Within DFT (PBEsol), Hg2 Mg1 Pb1 S1 Te3 (P1) (remark: doubtful: the cell and its end members may not have kept one structure) is found to have an energy of mixing from PbHg2MgTe4 and PbHg2MgS4 in the I-4 structure of -9.070 meV/atom. TlSrGeCl5 (C2/c) was studied in r2SCAN+rVV10, where its electrons per atom (filled shells, Cl 3p) equals 5.5 and its band centre from the valence band top (filled shells, Cl 3p) equals -2.22 eV. the Ni1 Pt1 W1 (110) surface (Imm2) (spin-unpolarized) was studied in DFT (r2SCAN), where its surface energy equals 2.4 J/m². C4H4O6Pb (P2_12_12_1) was studied in r2SCAN+rVV10, where its field gradient Vzz (Pb) equals 7.43 ×10²¹ V/m² and its field gradient's asymmetry (Pb) equals 0.78. Within DFT (r2SCAN), Cu5 Zr1 (P6/mmm) is found to have a mean Bader charge (Zr) of 1.66 e and a mean Bader charge (Cu) of -0.33 e. Within DFT (r2SCAN), Na6 O6 Os1 (R-3) is found to have an elastic constant (C11) of 117 GPa, an elastic constant (C12) of 29.8 GPa, an elastic constant (C13) of 34.8 GPa, an elastic constant (C33) of 50.3 GPa, an elastic constant (C44) of 46.5 GPa and an elastic constant (C14) of 9.2 GPa. A hafnium atom occupying a tellurium site in glassy TeO2 (averaged over sites) was studied in hybrid DFT (HSE06) (remark: this method failed its lab check; a learned potential made the glass; the carrier often lies away from the defect), where its transition level above valence band (+1/0) equals 0.69 eV, its transition level below conduction band (+1/0) equals 3.24 eV, its transition level above valence band (0/-1) equals 2.77 eV and its transition level below conduction band (0/-1) equals 1.15 eV. In1 Sc1 Te3 (Cmc2_1) was studied in r2SCAN+SOC (remark: The undoped crystal's own electrons and holes change the coefficient by 10 μV/K or more up to 10¹⁸ per cm³ at 600 K and up to 10¹⁹ at 900 K, and the second set's often at heavier doping and lower temperature too. Those values hang on the gap, and on giving electrons and holes the same relaxation time. r2SCAN usually makes a gap too narrow. HSE06 gives these bands a gap of 0.86 eV), where its undoped Seebeck coefficient (300 K) equals 73 μV/K, its undoped Seebeck coefficient (600 K) equals 0 μV/K and its undoped Seebeck coefficient (900 K) equals 1 μV/K.